When InAlP2 (space group P-4m2) is calculated with CHGNet 0.3.0+D3(BJ) (machine-learned potential), the unit cell volume is 88.80 Å³ and the number of atoms in the cell is 4. When Mg9Zn2O10(OH)F (space group P2/m) is calculated with r2SCAN+rVV10, the unit cell volume is 445.0 Å³, the number of atoms in the cell is 48 and the volume per atom is 9.270 Å³. When Sn5S6 (space group C2/m) is calculated with r2SCAN+rVV10, the unit cell volume (22 atoms) is 534.6 Å³. We ran r²SCAN on HfAuAl (space group F-43m) and found that its unit cell volume is 242.8 Å³ and its number of atoms in the cell is 12. We ran r²SCAN on SrNi4Ga2 (space group I4/mcm) and found that its unit cell volume (Z = 4) is 417.6 Å³ and its volume per atom is 14.91 Å³. When YBiOS2 (space group Ima2) is calculated with r²SCAN, the unit cell volume is 414.3 Å³, the number of atoms in the cell is 20 and the volume per atom is 20.71 Å³. When B2 ScPt (space group Pm-3m) is calculated with PBE+rVV10L, the unit cell volume is 35.68 Å³, the number of atoms in the cell is 2 and the volume per atom is 17.84 Å³. When MnFe4SiB2 (space group I4/mcm) is calculated with r²SCAN, the unit cell volume is 315.8 Å³, the number of atoms in the cell is 32 and the volume per atom is 9.870 Å³. When full-Heusler VCo2Sn is calculated with r²SCAN, the unit cell volume is 213.4 Å³, the number of atoms in the cell is 16 and the volume per atom is 13.34 Å³. We ran r²SCAN on YMg14Ga (space group Amm2) and found that its unit cell volume (Z = 2) is 726.7 Å³. When LiLaTi2O6 (space group I-42m) is calculated with GGA-PBE, the unit cell volume (Z = 2) is 230.2 Å³. We ran r²SCAN on rock-salt calcium monotelluride (space group Fm-3m) and found that its unit cell volume is 259.9 Å³, its number of formula units Z is 4 and its volume per atom is 32.49 Å³. When PdCo3 (space group Pmmm) is calculated with GGA-PBEsol, the unit cell volume (Z = 1) is 46.33 Å³. We ran GGA-PBEsol on PbCdSTe (space group R3m) and found that its unit cell volume (hexagonal axes) is 375.7 Å³ and its number of formula units Z is 3. We ran r²SCAN on SrPt4Zn8 (space group I4/mmm) and found that its unit cell volume is 422.5 Å³ and its number of atoms in the cell is 26. We ran GGA-PBEsol on HgCd3S2Se2 (space group Pmm2) and found that its unit cell volume (8 atoms) is 213.2 Å³. We ran LDA on MgPtPdAu (space group Pmmm) and found that its unit cell volume is 60.60 Å³ and its number of formula units Z is 1. We ran r2SCAN+U on BaCoNpO6 (space group P312) and found that its unit cell volume is 137.0 Å³ and its number of atoms in the cell is 9. We ran PET-OMat-S (machine-learned potential) on InGaAs2 (space group R-3m) and found that its unit cell volume (hexagonal axes) is 654.8 Å³ and its number of formula units Z is 6. When NaTh3PSe5 (space group Pmn21) is calculated with r2SCAN+rVV10, the unit cell volume (Z = 2) is 517.2 Å³ and the volume per atom is 25.86 Å³. We ran PET-OMat-S (machine-learned potential) on TaNi2As2 (space group P-3m1) and found that its unit cell volume is 77.42 Å³, its number of formula units Z is 1 and its volume per atom is 15.48 Å³. When Nb3V2W3 (space group Cmmm) is calculated with MACE-MPA-0 (machine-learned potential), the unit cell volume is 260.8 Å³, the number of formula units Z is 2 and the volume per atom is 16.30 Å³. When AlTaO4 (space group I41/a) is calculated with GGA-PBEsol, the unit cell volume is 229.5 Å³, the number of formula units Z is 4 and the volume per atom is 9.564 Å³. We ran PET-OMat-S (machine-learned potential) on SnCd3Se4 (space group Fmmm) and found that its unit cell volume is 788.5 Å³, its number of formula units Z is 4 and its volume per atom is 24.64 Å³.